Calculated properties

crystal & space group & method & remark & result & lab value \\
\hline
a-Si–Mg–P–O (20 at.% Si, 7.3 at.% Mg, 7.3 at.% P and 65.5 at.% O) & - & r²SCAN+rVV10 & a learned potential made the glass & density 2.470 g/cm³; Young's modulus 68.590 GPa; mean coordination of the cations 4.129; mean bond length 1.696 Å; formation energy -2.821 eV/atom & - \\
tetragonal Ag3NaSe8Si2Zn2 & P-4, no. 81 & r²SCAN & - & density 4.94 g/cm³; cohesive energy 3.23 eV/atom & - \\
a-Zn–Si–O (36.4 at.% Zn, 9.1 at.% Si and 54.5 at.% O) & - & r²SCAN+rVV10 & a learned potential made the glass & density 4.85 g/cm³ & - \\
NiAs-type zirconium monotelluride & P63/mmc, no. 194 & r²SCAN & - & density 7.53 g/cm³; cohesive energy 4.94 eV/atom; states at Fermi level 0.38 per eV per atom & - \\
trigonal Ag3Au3In5Pd & P3m1, no. 156 & r²SCAN & - & density 10.18 g/cm³; mean distance to the nearest neighbour 2.841 Å & - \\
a-Hf–La–O–N (28 at.% Hf, 9.8 at.% La, 45.4 at.% O and 16.8 at.% N) & - & r²SCAN+rVV10 & a learned potential made the glass & density 8.78 g/cm³ & - \\
tetragonal AsMnPt5 & P4/mmm, no. 123 & r²SCAN & - & density 16.59 g/cm³; energy above competing phases -5 meV/atom; cohesive energy 5.36 eV/atom; states at Fermi level 0.40 per eV per atom & - \\
trigonal PPd2Te3 & P-3m1, no. 164 & r²SCAN & - & density 7.43 g/cm³; energy above competing phases 185 meV/atom; cohesive energy 3.26 eV/atom; states at Fermi level 0.37 per eV per atom & - \\
rhombohedral AlCoO3 & R32, no. 155 & r²SCAN+U & - & density 5.23 g/cm³; energy above competing phases 37 meV/atom & - \\
CaMgC3 & P21/m & r²SCAN+rVV10 & - & density 2.62 g/cm³; energy above competing phases 96 meV/atom; cohesive energy 5.48 eV/atom & - \\
amorphous Sb24S59Te17 & - & r²SCAN+rVV10 & - & density 4.074 g/cm³; mean bond length 2.487 Å; formation energy -0.068 eV/atom & - \\
rhombohedral O8PSr3V & R3m, no. 160 & r²SCAN & - & density 4.492 g/cm³; mean distance to the nearest neighbour 1.821 Å; lattice constant a 5.502 Å; lattice constant c 20.00 Å; mean distance from the P site to its 4 nearest neighbours 1.550 Å & - \\
AsTaO4 & P-4m2 & r²SCAN & - & density 7.999 g/cm³; mean distance to the nearest neighbour 2.018 Å; lattice constant a 3.513 Å; lattice constant c 5.381 Å; mean distance from the As site to its 4 nearest neighbours 2.075 Å & - \\
monoclinic As2Ba2Ge & P21/c, no. 14 & r²SCAN+rVV10 & - & density 5.29 g/cm³; energy above competing phases -23 meV/atom; cohesive energy 4.04 eV/atom & - \\
monoclinic Ge2In & C2/m, no. 12 & r²SCAN & - & density 5.66 g/cm³; cohesive energy 3.36 eV/atom; states at Fermi level 0.23 per eV per atom & - \\
orthorhombic ClH2O2Yb & Pnma, no. 62 & r²SCAN+rVV10 & - & density 5.95 g/cm³ & - \\
a-Si–La–Mg–K–O (27 at.% Si, 4 at.% La, 2.9 at.% Mg, 2.2 at.% K and 64 at.% O) & - & r²SCAN+rVV10 & a learned potential made the glass & density 2.90 g/cm³ & - \\
SbI4 & P-43m & r²SCAN+rVV10 & - & density 4.88 g/cm³; energy above competing phases 152 meV/atom; cohesive energy 1.86 eV/atom; states at Fermi level 0.42 per eV per atom & - \\
rock-salt strontia & - & vdW-DF-cx & - & density 5.08 g/cm³; energy above competing phases -805 meV/atom & density 5.1 g/cm³ (rock-salt) \\
rhombohedral AgO2Tm & R-3m, no. 166 & HSE & - & density 8.11 g/cm³; energy above competing phases -17 meV/atom & - \\
orthorhombic IrMoNiSi2 & Pnma, no. 62 & r²SCAN & - & density 10.37 g/cm³; energy above competing phases 212 meV/atom; cohesive energy 5.74 eV/atom; states at Fermi level 0.51 per eV per atom & - \\
orthorhombic Mg2N3Ta & Cmc21, no. 36 & r²SCAN & - & density 5.70 g/cm³; energy above competing phases 53 meV/atom; cohesive energy 5.56 eV/atom & - \\
monoclinic Sb4Ta3 & C2/m, no. 12 & r²SCAN+rVV10 & - & density 11.20 g/cm³; energy above competing phases 27 meV/atom; cohesive energy 5.36 eV/atom; states at Fermi level 0.23 per eV per atom & - \\
tetragonal AgPd3Zr8 & P4/mmm, no. 123 & r²SCAN & - & density 7.87 g/cm³; energy above competing phases 0 meV/atom; cohesive energy 5.45 eV/atom; states at Fermi level 0.56 per eV per atom & - \\